Calculated properties

Compound & Space group & System & Method & Remark & Result \\
\hline
lutetium gallium telluride (LuGaTe$_3$) & Cmc2$_1$, no. 36 & with the lattice vectors of ScGaTe$_3$ & r²SCAN+D3(BJ) & - & softest optical mode frequency at q = 0 (negative if unstable) 29.40 cm-1 \\
alpha-Ge$_3$N$_4$ & - & Vac$_{N}$ defect, 6c site (0.0, 0.68, 0.04), in equilibrium with the host's decomposition products & r²SCAN with HSE06 band edges & further charges may be stable & formation energy ΔE$_f$ with the Fermi level at the center of the bandgap 2.71 eV \\
TaNi$_5$ intermetallic & F-43m, no. 216 & - & r2SCAN & - & softest optical mode frequency at q = 0 (negative if unstable) 105.4 cm-1 \\
Al$_2$ZnSe$_3$S & P1, no. 1 & - & r2SCAN & - & elastic tensor component C$_{11}$ 68.8 GPa; elastic tensor component C$_{12}$ 32.5 GPa; elastic tensor component C$_{13}$ 36.7 GPa; elastic tensor component C$_{22}$ 67.4 GPa; elastic tensor component C$_{23}$ 36.4 GPa; elastic tensor component C$_{33}$ 72.7 GPa \\
orthorhombic ZnSb (100) & - & Sb-terminated, with Zn beneath & r2SCAN & - & mean tensile surface stress (τ$_{11}$ + τ$_{22}$)/2 0.7 N/m \\
BaSrSi & Pnma & (101) surface, ending in Ba over Si, from the bulk band edges & HSE06 & - & surface electron affinity (EA) 2.01 eV \\
ordered Si$_{0.5}$Ge$_{0.5}$O$_2$ & Cc, no. 9 & - & HSE06 & - & calculated band gap 6.64 eV \\
Ba$_2$ZnBi$_2$ intermetallic & Ibam, no. 72 & - & r²SCAN + SOC & The undoped crystal's own electrons and holes change the coefficient by 10 μV/K or more up to 10²⁰ per cm³ at 300 K, up to 10²⁰ at 600 K and up to 10²⁰ at 900 K, and the second set's often at heavier doping and lower temperature too. Those values hang on the overlap, and on giving electrons and holes the same relaxation time. r2SCAN can close a real gap. HSE06 gives these bands no gap & thermoelectric power of the undoped crystal at 300 K 12 uV/K; thermoelectric power of the undoped crystal at 600 K 20 uV/K; thermoelectric power of the undoped crystal at 900 K 18 uV/K \\
yttrium copper indium sulfide (Y$_2$CuInS$_4$) & Cmcm, no. 63 & - & r2SCAN & - & EFG tensor eigenvalue V$_{zz}$ for Y 0.81 ×10²¹ V/m²; (V$_{xx}$ − V$_{yy}$)/V$_{zz}$ at the Y site 0.86; EFG tensor eigenvalue V$_{zz}$ for Cu -1.98 ×10²¹ V/m²; (V$_{xx}$ − V$_{yy}$)/V$_{zz}$ at the Cu site 0.76; abs(C$_Q$) for Cu 10.5 MHz; max. NQR freq. (Cu) 5.75 MHz \\
Rh$_2$NbGa intermetallic & I4/mmm, no. 139 & - & r2SCAN & - & rigidity modulus 77.0 GPa; Young's modulus E 208 GPa; Poisson ratio (ν) 0.35; crystallographic density D$_x$ 10.4 g/cc; bulk modulus B 231 GPa; A$_U$ 1.4 \\
actinium protactinium molybdenum oxide (AcPaMo$_2$O$_8$) & I-4, no. 82 & - & r²SCAN+U & - & N$_v$ at 300 K 5.5e+20 per cm³; energy separation to the next valence band of the same spin 0.20 eV; separation of the valence-band edges of the two spin channels 1.87 eV \\
terbium dysprosium silver sulfide (TbDyAg$_2$S$_4$) & Cmm2, no. 35 & - & r2SCAN & 4f levels left out & energy above the ground-state hull 0.0 meV per atom; crystallographic density D$_x$ 6.30 g/cc \\
Al$_3$N$_2$P & I-4m2, no. 119 & - & PBEsol & - & softest optical mode frequency at q = 0 (negative if unstable) 172.3 cm-1 \\
Fe$_6$Cu$_3$PdNi$_2$ intermetallic & P4/mmm, no. 123 & - & PBEsol+DMFT & - & max. long-lived d moment (PM state) 2.347 μB; maximum equal-time d-shell moment 2.635 μB \\
Hf2ZrS4Se2 & C2 & sheet, 3 layers & r²SCAN+D3(BJ) & - & energy of cleavage 0.35 J/m² \\
GeSiS$_3$ (100) & P2$_1$/c, no. 14 & - & r²SCAN+rVV10 & - & γ$_{surf}$ 0.14 J/m² \\